Computed values

With DFT-PBEsol, we obtain for HfVTi2O8 (P422, tetragonal) (remark: another spin order may be lower) a net moment per formula unit of 1.00 μB. Calculations on CsLi14TaSb4S20 (P2_1, monoclinic) with r2SCAN+rVV10 yield a net magnetic moment of 0.00 μB/formula unit. With N12, we obtain for Ni9GaGe2 (P4/mmm, tetragonal) a total spin moment of 0.28 μB per formula unit. With r2SCAN+rVV10, we obtain for FeSeSN3Cl2 (P-1) (remark: another spin order may be lower) a magnetic moment per formula unit of 3.00 μB. With DFT (r2SCAN), we obtain for Ba2Mg5Ag5 (Pmmm, orthorhombic) a net magnetic moment of 0.80 μB per formula unit. Calculations on HfVS2Se2 (P2/m, monoclinic) with rVV10 (remark: another spin order may be lower) yield a total spin moment of 1.08 μB/formula unit. Calculations on HfZr4N6 (Cmcm, orthorhombic) with DFT (r2SCAN) yield a net magnetic moment of 0.00 μB/formula unit. With DFT-PBE, we obtain for Cu2CoAl (P3m1, trigonal) (remark: doubtful; another spin order may be lower) a net magnetic moment per formula unit of 1.03 μB.